half-Heusler FeSbTa, temperature: 300
functional: r2SCAN meta-GGA
r2SCAN Boltzmann-transport lattice thermal conductivity κ$_{l}$ along the best-conducting direction at 300 K: 30.74 W m-1 K-1
r2SCAN BTE phonon thermal conductivity κ$_{ph}$ in the direction of poorest heat conduction at 300 K: 30.74 W m-1 K-1
ratio of maximum to minimum directional lattice thermal conductivity at 300 K from the Boltzmann transport equation with the r2SCAN functional: 1.00
isotopically pure average lattice thermal conductivity at 300 K (r2SCAN, BTE): 31.01 W m-1 K-1
mean ratio of phonon line width to phonon frequency at 300 K (DFT-BTE, r2SCAN): 0.4 %
proportion of κ$_{L}$ due to wave-like phonon tunnelling at 300 K (Boltzmann equation, r2SCAN): 0.0 %

ZnTa2O6 (P42/mnm)
functional: r2SCAN meta-GGA
r2SCAN Boltzmann-transport lattice thermal conductivity κ$_{l}$ along the best-conducting direction at 300 K: 4.53 W m-1 K-1
cutoff MFP giving half of the total lattice thermal conductivity at 300 K by the BTE with the r2SCAN meta-GGA: 10.0 nm
isotopically pure average lattice thermal conductivity at 300 K (r2SCAN, BTE): 4.34 W m-1 K-1
proportion of heat-carrying phonon scattering due to four-phonon interactions in an r2SCAN BTE calculation at 300 K: 13 %

Bi$_{2}$O$_{5}$Ti (Cmc2$_{1}$), temperature: 300
functional: r2SCAN meta-GGA
r2SCAN Boltzmann-transport lattice thermal conductivity κ$_{l}$ along the best-conducting direction at 300 K: 1.65 W m-1 K-1
r2SCAN BTE phonon thermal conductivity κ$_{ph}$ in the direction of poorest heat conduction at 300 K: 1.10 W m-1 K-1
ratio of maximum to minimum directional lattice thermal conductivity at 300 K from the Boltzmann transport equation with the r2SCAN functional: 1.51
isotopically pure average lattice thermal conductivity at 300 K (r2SCAN, BTE): 1.35 W m-1 K-1

AlCLuO (P6$_{3}$mc), temperature: 300
functional: r2SCAN meta-GGA
r2SCAN Boltzmann-transport lattice thermal conductivity κ$_{l}$ along the best-conducting direction at 300 K: 23.19 W m-1 K-1
r2SCAN BTE phonon thermal conductivity κ$_{ph}$ in the direction of poorest heat conduction at 300 K: 18.91 W m-1 K-1
ratio of maximum to minimum directional lattice thermal conductivity at 300 K from the Boltzmann transport equation with the r2SCAN functional: 1.23
isotopically pure average lattice thermal conductivity at 300 K (r2SCAN, BTE): 21.79 W m-1 K-1
mean ratio of phonon line width to phonon frequency at 300 K (DFT-BTE, r2SCAN): 1.1 %
proportion of κ$_{L}$ due to wave-like phonon tunnelling at 300 K (Boltzmann equation, r2SCAN): 0.0 %

B$_{8}$BaO$_{6}$ (C2/m), temperature: 300
functional: r2SCAN meta-GGA
r2SCAN Boltzmann-transport lattice thermal conductivity κ$_{l}$ along the best-conducting direction at 300 K: 5.71 W m-1 K-1
smallest principal value of the lattice thermal conductivity tensor at 300 K calculated with the r²SCAN functional: 1.81 W m-1 K-1
r2SCAN anisotropy ratio (max/min) of the lattice thermal conductivity κ$_{L}$ at 300 K: 3.2
isotopically pure average lattice thermal conductivity at 300 K (r2SCAN, BTE): 4.32 W m-1 K-1
mean relative phonon linewidth at 300 K (r2SCAN): 4.1 %
proportion of κ$_{L}$ due to wave-like phonon tunnelling at 300 K (Boltzmann equation, r2SCAN): 10 %

O$_{3}$Sc$_{2}$ (R$\bar{3}$c)
functional: r2SCAN meta-GGA
r2SCAN Boltzmann-transport lattice thermal conductivity κ$_{l}$ along the best-conducting direction at 300 K: 15.54 W m-1 K-1
cutoff MFP giving half of the total lattice thermal conductivity at 300 K by the BTE with the r2SCAN meta-GGA: 50.7 nm
isotopically pure average lattice thermal conductivity at 300 K (r2SCAN, BTE): 15.53 W m-1 K-1
proportion of heat-carrying phonon scattering due to four-phonon interactions in an r2SCAN BTE calculation at 300 K: 4 %

Cu$_{4}$Se$_{4}$Ti (P$\bar{4}$3m), temperature: 300
functional: r2SCAN meta-GGA
r2SCAN Boltzmann-transport lattice thermal conductivity κ$_{l}$ along the best-conducting direction at 300 K: 3.36 W m-1 K-1
isotopically pure average lattice thermal conductivity at 300 K (r2SCAN, BTE): 3.37 W m-1 K-1
proportion of heat-carrying phonon scattering due to four-phonon interactions in an r2SCAN BTE calculation at 300 K: 13 %
cutoff MFP giving half of the total lattice thermal conductivity at 300 K by the BTE with the r2SCAN meta-GGA: 108.3 nm
κ$_{ph}$,a (300 K, r2SCAN BTE): 3.36 W m-1 K-1
κ$_{L}$ along b at 300 K (r2SCAN, phonon BTE): 3.36 W m-1 K-1

AlNaO$_{6}$Si$_{2}$ jadeite
functional: r2SCAN meta-GGA
r2SCAN Boltzmann-transport lattice thermal conductivity κ$_{l}$ along the best-conducting direction at 300 K: 11.13 W m-1 K-1
cutoff MFP giving half of the total lattice thermal conductivity at 300 K by the BTE with the r2SCAN meta-GGA: 32.8 nm
isotopically pure average lattice thermal conductivity at 300 K (r2SCAN, BTE): 8.91 W m-1 K-1
proportion of heat-carrying phonon scattering due to four-phonon interactions in an r2SCAN BTE calculation at 300 K: 10 %

AsCsO$_{6}$W (Fddd), temperature: 300
functional: r2SCAN meta-GGA
r2SCAN Boltzmann-transport lattice thermal conductivity κ$_{l}$ along the best-conducting direction at 300 K: 1.05 W m-1 K-1
isotopically pure average lattice thermal conductivity at 300 K (r2SCAN, BTE): 0.87 W m-1 K-1
proportion of heat-carrying phonon scattering due to four-phonon interactions in an r2SCAN BTE calculation at 300 K: 38 %
cutoff MFP giving half of the total lattice thermal conductivity at 300 K by the BTE with the r2SCAN meta-GGA: 3.9 nm

marcasite FeS$_{2}$, temperature: 300, grain: 50
functional: r2SCAN meta-GGA
r2SCAN Boltzmann-transport lattice thermal conductivity κ$_{l}$ along the best-conducting direction at 300 K: 75.00 W m-1 K-1
r2SCAN BTE phonon thermal conductivity κ$_{ph}$ in the direction of poorest heat conduction at 300 K: 48.60 W m-1 K-1
ratio of maximum to minimum directional lattice thermal conductivity at 300 K from the Boltzmann transport equation with the r2SCAN functional: 1.54
isotopically pure average lattice thermal conductivity at 300 K (r2SCAN, BTE): 64.07 W m-1 K-1
mean ratio of phonon line width to phonon frequency at 300 K (DFT-BTE, r2SCAN): 0.2 %
proportion of κ$_{L}$ due to wave-like phonon tunnelling at 300 K (Boltzmann equation, r2SCAN): 0.0 %

GaSbTeZn (R3m), temperature: 300, grain: 50
functional: r2SCAN+rVV10
r2SCAN Boltzmann-transport lattice thermal conductivity κ$_{l}$ along the best-conducting direction at 300 K: 17.04 W m-1 K-1
r2SCAN BTE phonon thermal conductivity κ$_{ph}$ in the direction of poorest heat conduction at 300 K: 15.78 W m-1 K-1
ratio of maximum to minimum directional lattice thermal conductivity at 300 K from the Boltzmann transport equation with the r2SCAN functional: 1.08
isotopically pure average lattice thermal conductivity at 300 K (r2SCAN, BTE): 17.20 W m-1 K-1
mean ratio of phonon line width to phonon frequency at 300 K (DFT-BTE, r2SCAN): 0.7 %
cutoff MFP giving half of the total lattice thermal conductivity at 300 K by the BTE with the r2SCAN meta-GGA: 113.1 nm

hexagonal HoInO$_{3}$
functional: r2SCAN meta-GGA
r2SCAN Boltzmann-transport lattice thermal conductivity κ$_{l}$ along the best-conducting direction at 300 K: 12.10 W m-1 K-1
cutoff MFP giving half of the total lattice thermal conductivity at 300 K by the BTE with the r2SCAN meta-GGA: 134.2 nm
isotopically pure average lattice thermal conductivity at 300 K (r2SCAN, BTE): 11.24 W m-1 K-1
proportion of heat-carrying phonon scattering due to four-phonon interactions in an r2SCAN BTE calculation at 300 K: 4 %